{"formula": "Cd8Zn3RhTe12", "sg": "P1", "xc": "r2SCAN+rVV10", "unit cell volume (24 atoms) [Å³]": 773.3}
{"formula": "hexagonal CdMgS2", "sg": "P-6m2, #187", "xc": "rev-vdW-DF2", "unit cell volume [Å³]": 212.9, "number of atoms in the cell": 8, "volume per atom [Å³]": 26.62}